Calculated properties

When the (010) surface of Ag2SnTeS2 in Cmc21 (ending in 2 Ag over 2 S) is calculated with r2SCAN+rVV10, the scalar surface stress ½ Tr f (positive if tensile) is 0.2 N/m.

When Sc3Ni8Rh in R3m is calculated with DFT (r2SCAN), the ρ × λ (worst axis) is 25.3 ×10⁻¹⁶ Ω m² and the transport spin polarization is 22 %.